| Formula | Space group | System | Functional | Remark | Result |
|---|---|---|---|---|---|
| Mg4SnSiO8 | No. 12 | V_O^{0} (next to 3 Mg and 1 Sn), 28-atom simulation cell | HSE06 | - | average outward displacement of the defect's nearest neighbors -0.002 Å; maximum host-atom displacement 0.292 Å |
| Ce3InC | No. 221 | - | r2SCAN | - | average Ce Bader charge 1.25 e; average In Bader charge -1.81 e; average C Bader charge -1.93 e |
| Nb2Se5 | No. 11 | - | r²SCAN+rVV10 | - | ΔHf -0.85 eV atom⁻¹ |
| Pt2CuAu | C2/m | - | r2SCAN | - | volume 15.0 Å^3/atom |
| Al2AsP | No. 115 | V_Al | HSE06 | - | (2-/3-) defect level above the top of the valence band 1.82 eV; (2-/3-) defect level below the bottom of the conduction band 0.10 eV |
| Li2CaMgBr4Cl2 | No. 1 | [010] axis strained uniaxially by +1% | r2SCAN | without LO-TO splitting | highest phonon wavenumber at q = 0 (without LO–TO splitting) 291 cm-1 |
| amorphous Si54Al46 oxide | - | - | r²SCAN+rVV10 | a learned potential made the glass | mass density 2.59 g/cc |
| disodium metasilicate (Na2SiO3) | No. 36 | (100) slab | HSE06, as a correction to r²SCAN+rVV10 | - | surface HSE06-calculated ionization energy (IE) 5.62 eV; HSE06 electron affinity of the most stable surface -0.19 eV |
| Y5PtIn4 | P4/mmm | - | r2SCAN | - | DOS at EF 0.54 per eV per atom |
| inverse perovskite Er3InN | - | - | HSE06 | - | magnetic moment 1.84 μB per atom |
| Mn3O2(BO3) | P2/m | - | r²SCAN+U | - | Curie–Weiss temperature 75 K |
| HfNiGa | No. 190 | - | r2SCAN | - | unscreened Drude plasma frequency ħω_p 2.21 eV; minimum unscreened ħω_p over polarizations 0.91 eV; ħω of the lowest plasmon 16.99 eV; αs (opaque sample) 45 %; luminous transmittance of a 10 nm thick film 16 %; hyperbolic spectral bandwidth Δ(ħω) 0.24 eV |
| Hf(O2)(SO4) | No. 62 | - | r2SCAN | - | hole mass along the b-axis 1.0 m0 |
| FePdSb4 (010) surface | No. 14 | t_film = 6.4 Å | WC | doubtful: the cells may differ in a second way, such as a distortion that only some of them made, so their differences needn't come from the stated change | density of states within about 0.2 eV of the Fermi energy 0.600 states/eV per atom |
| Zr3NbC4 | R-3m | (01-18) surface | r2SCAN | - | work function φ 3.68 eV |
| AgHgSI | No. 19 | - | r²SCAN+rVV10 shifted to the HSE06 gap | - | refractive index at 589 nm for light polarized along a 2.70; b-axis refractive index at 589 nm 2.47; index of refraction along c at a wavelength of 589 nm 2.53 |
| Mg2HgS3 | Fdd2 | at 300 K | r2SCAN | - | lattice thermal conductivity 1.8 W/m-K; monoisotopic lattice thermal conductivity 1.8 W/m-K; lattice thermal conductivity at a grain size of 100 nm 1.2 W/m-K; lattice thermal diffusivity αL 1.1 mm²/s; volumetric heat capacity at constant volume 1.57 MJ/(m³ K); anharmonic linewidth/frequency (heat-capacity-weighted, %) 2.4 |
| Sr2ZnAsP (130) surface | No. 36 | terminated by Sr over Zn | r²SCAN+rVV10 | - | direction-averaged surface stress (tensile positive) 0.7 N/m |
| Y3RhPt2InGe2 | No. 38 | - | r2SCAN | - | Y 4d orbital occupancy per atom 2.1; DOS-weighted average of E − EF over occupied Y 4d states -2.80 eV; Rh 4d orbital occupancy per atom 8.4; DOS-weighted average of E − EF over occupied Rh 4d states -2.59 eV; Pt 5d orbital occupancy per atom 9.0; DOS-weighted average of E − EF over occupied Pt 5d states -3.59 eV |
| C22H10O4 | No. 2 | - | r²SCAN+rVV10 | - | energy above the hull (EAH) 242 meV per atom; atomization energy per atom 5.81 eV atom⁻¹; ρ 1.57 g/cc |
| La2Cu4AuSi3 | P-4m2 | - | r2SCAN | - | resistivity × MFP, worst axis 25.9 ×10⁻¹⁶ Ω m² |
| Cr2TaNbC4 | No. 166 | - | HISS | - | magnetic moment 0.68 μB per atom |
| NiZrF6 | No. 225 | biaxial ε∥ = -1.5%, (001) plane | PET-OMat-S (machine-learned potential) | - | lowest q = 0 optical phonon frequency ν_opt (minus sign if imaginary) -66.70 cm-1 |
| CuScHfS4 | Imma | Hf on Sc's site | r²SCAN with HSE06 band edges | further charges may be stable; Its formation energy is below zero at every Fermi level, so either the crystal takes up this defect in bulk, or a competing phase that would limit it isn't listed | (+/0) defect level above the top of the valence band 0.89 eV; donor ionization energy (+/0) 0.01 eV |
| LaHO | P4/nmm | - | r²SCAN+rVV10 | - | ρ 5.61 g/cc; energy relative to competing phases 11 meV per atom; atomization energy per atom 5.57 eV atom⁻¹ |
| Pt2Al3 | No. 166 | - | r2SCAN | - | lowest q = 0 optical phonon frequency ν_opt (minus sign if imaginary) 59.11 cm-1 |
| Fm-3m YB12 (111) on P63/mmc SrAgP (10-10) | - | - | r²SCAN+rVV10 | - | d_min (film–substrate) 2.23 Å |
| Sn3Te2Se | No. 71 | - | r²SCAN+rVV10 | - | interband contribution to ε2 at 0.5 eV 14; interband contribution to ε2 at 0.75 eV 24; interband contribution to ε2 at 1 eV 39; interband contribution to ε2 at 1.25 eV 52; interband contribution to ε2 at 1.5 eV 55; interband contribution to ε2 at 2 eV 52 |
| copper tungsten sulfide (Cu2WS4) | No. 111 | T/K = 600 | r²SCAN+rVV10 | - | median mean free path of heat-carrying phonons 25 nm; median group velocity of heat-carrying phonons 2.3 km/s; median lifetime of the phonons responsible for heat conduction 9.7 ps |
| Nb2RuCu | No. 123 | - | PET-OMat-S (machine-learned potential) | - | ΔHf -0.05 eV atom⁻¹ |
| Y2ZnAl | Fm-3m | - | r2SCAN | - | modulus of elasticity in shear 44.4 GPa; modulus of elasticity 109 GPa; Poisson's ratio ν 0.23; ρ 4.85 g/cc; bulk modulus (K) 66.3 GPa; Ranganathan–Ostoja-Starzewski anisotropy index 1.2 |
| Na3Li2Br3Cl2 | No. 139 | - | HSE06 | - | calculated smallest direct gap 5.53 eV; calculated Eg^SOC 5.36 eV; calculated smallest direct gap including spin–orbit coupling (SOC) 5.36 eV |